Simulation summary

DFT-PBEsol predicts that the (100) face of rubidium sodium oxide (RbNaO) (space group P4/nmm) (4.0 Å film) has a surface ionization energy of 2.03 eV. DFT-r2SCAN gives barium mercury chromium oxide (BaHgCr2O8) (space group R-3) a basal-plane hole effective mass of 3.2 m₀.